Calculated properties

Crystal & Symmetry & Functional & Result \\
\hline
PaSnN & P4/nmm & r²SCAN & sizes of spin moments (with spin-orbit coupling, Pa) 0.33 μB; net spin moment (with spin-orbit coupling) 0.66 μB per formula unit \\
CoAu$_{5}$ & P4/mmm & r²SCAN & sizes of spin moments (with spin-orbit coupling, Co) 2.16 μB \\